Calculated properties

Formula & Symmetry & Method & Result \\
\hline
Sb2O(SO4)(TeO3) & P-1 & r²SCAN & volume of the unit cell (24 atoms) 369.4 Å³ \\
KCaScS3 & P21/m & r2SCAN+rVV10 & volume of the unit cell 276.2 Å³; number of atoms in the cell 12 \\
Hf5Al2N3 & R-3m & PET-MAD-S 1.6 (machine-learned potential) & volume of the unit cell (hexagonal axes, Z = 3) 444.2 Å³; volume per atom 14.81 Å³ \\
Zr2BiO2 & I4/mmm & GGA-PBEsol & volume of the unit cell 159.2 Å³; number of formula units Z 2; volume per atom 15.92 Å³ \\
Sr2NiNpS5 & Cmc21 & r²SCAN & volume of the unit cell (36 atoms) 854.3 Å³ \\
D022-Mn3Ga & I4/mmm & r²SCAN & volume of the unit cell (Z = 2) 106.5 Å³; volume per atom 13.31 Å³ \\
HfNb2Ru3 & P4/mmm & HSEsol & volume of the unit cell (6 atoms) 93.82 Å³; volume per atom 15.64 Å³ \\
TaRu & Cmmm & HSE & volume of the unit cell (8 atoms) 125.0 Å³ \\
Y5Zr & Cmmm & r²SCAN & volume of the unit cell (12 atoms) 374.2 Å³; volume per atom 31.18 Å³ \\
Pd9InSn2 & P4/mmm & GGA-PBEsol & volume of the unit cell (12 atoms) 188.2 Å³; volume per atom 15.68 Å³ \\
SrLa & P-6m2 & GGA-PBEsol & volume of the unit cell 82.78 Å³; number of atoms in the cell 2 \\
cubic aluminum phosphide & - & r²SCAN & volume of the unit cell (Z = 4) 163.9 Å³ \\
Y4AlTe3 & Cmmm & r2SCAN+rVV10 & volume of the unit cell 461.3 Å³; number of atoms in the cell 16 \\
LaScO3 (lanthanum scandate) & R-3c & GGA-PBEsol & volume of the unit cell (hexagonal axes) 391.0 Å³; number of formula units Z 6 \\
CeMnCuGe2 & I-4m2 & GGA-PBEsol & volume of the unit cell (Z = 2) 171.6 Å³ \\
Hf3AuC & Pm-3m & r²SCAN & volume of the unit cell (5 atoms) 87.45 Å³ \\